Calculations on Zn on Ga's site in LiGaS2 in I-42d with r2SCAN+rVV10, against HSE06's band edges yield a depth of the impurity acceptor level above the top of the valence band of 0.77 eV and a distance of the deepest charge transition level from the closer band edge of 0.77 eV.